DFT results

rhombohedral CaF6Si in R-3 was studied in HSE06+D3, where its magnetic moment per formula unit equals 0.00 μB.
orthorhombic Hg4Sc3Si in Immm was studied in DFT-r2SCAN, where its net magnetic moment per formula unit equals 0.00 μB.
Mg14CoMnO16 in P4/mmm was studied in r2SCAN+U, where its magnetic moment equals 0.00 μB/formula unit.
rhombohedral Co3Fe3Pd in R3 was studied in revPBE (remark: another spin order may be lower), where its magnetic moment equals 13.7 μB per formula unit.
tetragonal Ga2MnP4Zn2 in I-42m was studied in r2SCAN+rVV10, where its total magnetic moment equals 0.00 μB per formula unit.
cubic ClCuH3N in I213 was studied in r2SCAN+rVV10, where its net moment per formula unit equals 0.00 μB.
YZr4Ru5 in P4/mmm was studied in DFT-r2SCAN, where its total magnetic moment equals 0.00 μB per formula unit.
Within DFT-PBEsol, tetragonal BaH3Pd in P4/mbm is found to have a net magnetic moment per formula unit of 0.00 μB.